| compound | space group | theory | remark | net magnetic moment [μB/formula unit] |
|---|---|---|---|---|
| MgSc3GeN5 | P1 | DFT-r2SCAN | - | 0.00 |
| CoFeB$_2$ | I-4m2, tetragonal | DFT-r2SCAN | - | 1.86 |
| RhGe63 | P-43m | DFT-r2SCAN | - | 0.00 |
| Pd$_2$Mg | Pnma, orthorhombic | r²SCAN+rVV10 | - | 0.00 |
| MoTeO$_6$ | Pc, monoclinic | DFT-r2SCAN | - | 0.00 |
| PbV$_2$BaO$_6$ | P4/mmm, tetragonal | DFT-PBEsol | another spin order may be lower | 0.73 |
| AlF$_3$ (aluminium fluoride) | Pnma, orthorhombic | DFT-r2SCAN | - | 0.00 |
| CuRhNi | P3m1, trigonal | DFT-r2SCAN | - | 1.28 |
| BaCaZr2O6 (barium calcium zirconium oxide) | R3 | DFT-r2SCAN | - | 0.00 |
| D019 Co$_3$W | P6$_3$/mmc, hexagonal | MS-PBEl | other calculations of this phase find no net moment | 1.24 |
| Mn$_2$PbBr$_6$ | C2/m, monoclinic | PBEsol+U+SOC | other calculations of this phase find no net moment | 10.00 |
| AuNi$_2$ | Immm, orthorhombic | DFT-r2SCAN | the magnetic order is undecided | 0.00 |
| MnAsTe$_3$ | C2/m, monoclinic | vdW-DF-C09 | - | 0.00 |
| AgRbClF$_2$ | I4/mcm, tetragonal | r²SCAN+rVV10 | - | 0.00 |
| Ca3MgSb2N6 | C2/m | r²SCAN+rVV10 | - | 0.00 |
| NpAsTe | P2$_1$/m, monoclinic | DFT-r2SCAN | - | 0.00 |